Calculated properties

Task: estimate the r²SCAN result for Sr2RuH4 [P4/mmm].
Answer: net magnetic moment 0.00 μB per formula unit

Task: estimate the r²SCAN result for Zr2AuH2 [I4/mmm].
Answer: net magnetic moment 0.00 μB per formula unit

Q: What does r2SCAN+rVV10 give for TaReO6 [P4/n]?
A: The net magnetic moment is 0.00 μB per formula unit.

Task: estimate the r2SCAN+SOC result for L12 FePd3 [Pm-3m].
Answer: net magnetic moment 4.40 μB per formula unit

Task: estimate the r²SCAN result for KZnCrO4F [Pna21].
Answer: net magnetic moment 0.00 μB per formula unit

Task: estimate the HSEsol result for MnVB6 [Cm] (remark: another spin order may be lower).
Answer: net magnetic moment 1.63 μB per formula unit

Q: What does r²SCAN give for Na2FeAlMo2O10 [P-6m2]?
A: The net magnetic moment is 0.00 μB per formula unit.

Task: estimate the r²SCAN result for Ca2BN [C2/m].
Answer: net magnetic moment 0.00 μB per formula unit

Q: What does r2SCAN+rVV10 give for La5AlTe4 [I4/m]?
A: The net magnetic moment is 0.00 μB per formula unit.

Task: estimate the optB88-vdW result for Hf3Pt2FeAl3 [P-62m] (remark: another spin order may be lower).
Answer: net magnetic moment 0.92 μB per formula unit

Q: What does r²SCAN give for La2CCl [R-3m]?
A: The net magnetic moment is 0.00 μB per formula unit.

Q: What does r2SCAN+U give for Cs2ZnVF6 [Fm-3m] (remark: the magnetic order is undecided)?
A: The net magnetic moment is 3.0 μB per formula unit.

Q: What does GGA-PBEsol give for sigma-Ni2P2O7 [P21/c] (remark: not the ground state)?
A: The net magnetic moment is 4.00 μB per formula unit.

Q: What does r2SCAN+rVV10 give for Au4I3Br [Cm]?
A: The net magnetic moment is 0.00 μB per formula unit.

Task: estimate the r²SCAN result for YCuSn [P63mc].
Answer: net magnetic moment 0.00 μB per formula unit

Task: estimate the r²SCAN result for MnIrBr6 [C2] (remark: the magnetic order is undecided).
Answer: net magnetic moment 4.0 μB per formula unit

Task: estimate the r2SCAN+rVV10 result for Bi2PdHfSe6 [P1].
Answer: net magnetic moment 0.00 μB per formula unit

Task: estimate the r²SCAN result for Rh2TiGa [C2/m].
Answer: net magnetic moment 0.00 μB per formula unit

Q: What does r²SCAN give for Y6CrGe [Pm]?
A: The net magnetic moment is 1.86 μB per formula unit.

Task: estimate the r2SCAN+rVV10 result for Pu(HPO3)2 [P-3m1].
Answer: net magnetic moment 0.00 μB per formula unit

Q: What does r2SCAN+SOC give for NbVI6 [P-31m] (remark: other calculations of this phase find no net moment)?
A: The net magnetic moment is 2.02 μB per formula unit.

Task: estimate the r²SCAN result for Hf2Mn3Fe [P63/mmc].
Answer: net magnetic moment 4.16 μB per formula unit

Task: estimate the r²SCAN result for SmRh3B2 [P6/mmm] (remark: 4f moments left out).
Answer: net magnetic moment 0.00 μB per formula unit

Q: What does GGA-PBEsol give for EuAgSF [P4/nmm] (remark: another spin order may be lower)?
A: The net magnetic moment is 6.93 μB per formula unit.